Simulation summary

1. K2MnP2S6 [P21/c]: HSE06 hybrid DFT computed minimum direct band gap 3.52 eV
2. LiNi2O4 [Imma]: r2SCAN+U+rVV10 computed minimum direct band gap 0.85 eV
3. rhombohedral AuCrSe2 [R-3m]: HSE06 hybrid DFT computed minimum direct band gap 2.06 eV, computed band gap including spin-orbit coupling 0.99 eV
4. Rb2ZnO2 [P21/c]: HSE06 hybrid DFT computed minimum direct band gap 2.96 eV, computed band gap including spin-orbit coupling 2.95 eV